{"compound": "BaIr₂P₂", "space_group": "C2/c", "method": "r2SCAN", "volume of the unit cell [Å³]": 399.8, "number of atoms in the cell": 20}
{"compound": "Cs₂Pd₂TeSe₄", "space_group": "Fmmm", "method": "r2SCAN", "volume of the conventional unit cell [Å³]": 1147, "number of formula units Z": 4}
{"compound": "CsMg₄Sb₃", "space_group": "P4/mmm", "method": "PBE", "conventional cell volume (Z = 1) [Å³]": 263.0, "volume per atom [Å³]": 32.87}
{"compound": "TaNb₂VO₁₀", "space_group": "Pm", "method": "PBE", "cell volume [Å³]": 189.9, "number of atoms in the cell": 14, "volume per atom [Å³]": 13.56}
{"compound": "LiVF₄", "space_group": "Cmmm", "method": "PBEsol", "unit-cell volume (Z = 2) [Å³]": 129.4}
{"compound": "Au₂SnSb₂", "space_group": "R3̄m", "method": "HSE06", "unit-cell volume (hexagonal axes, Z = 3) [Å³]": 359.3}
{"compound": "pyrochlore Mn₂Sc₂O₇", "method": "HSE06", "unit-cell volume (Z = 8) [Å³]": 872.1}
{"compound": "Nb3TeI3Cl4", "space_group": "P3m1", "method": "rev-vdW-DF2", "unit cell volume (Z = 1) [Å³]": 304.9}
{"compound": "RbBiSTe", "space_group": "R3m", "method": "optPBE-vdW", "cell volume V (hexagonal axes) [Å³]": 413.0, "number of atoms in the cell": 12, "volume per atom [Å³]": 34.42}
{"compound": "Fe₇Pt₈Ni", "space_group": "Cmmm", "method": "EAM (force field)", "volume of the unit cell [Å³]": 409.9, "number of formula units Z": 2}
{"compound": "NiPS", "space_group": "Pmn21", "method": "r2SCAN", "unit-cell volume [Å³]": 87.30, "number of formula units Z": 2}
{"compound": "Co₂MnNiB₂", "space_group": "Fmm2", "method": "HSE06", "volume of the conventional unit cell (24 atoms) [Å³]": 221.3}
{"compound": "CoPd", "space_group": "Imma", "method": "MEAM (force field)", "unit cell volume (16 atoms) [Å³]": 208.1}
{"compound": "BaPt₂S₃", "space_group": "P4₁2₁2", "method": "r2SCAN", "unit cell volume (72 atoms) [Å³]": 1636}
{"compound": "PtAg", "space_group": "Fddd", "method": "r2SCAN", "unit cell volume [Å³]": 258.3, "number of atoms in the cell": 16, "volume per atom [Å³]": 16.14}
{"compound": "NbSn₃SSe₇", "space_group": "P3m1", "method": "rVV10", "volume of the conventional unit cell [Å³]": 306.9, "number of atoms in the cell": 12}